Calculated properties

According to PBEsol, lithium orthotellurate (space group #148) has a mean distance d_avg of the 6 nearest atoms from the Te site of 1.952 Å.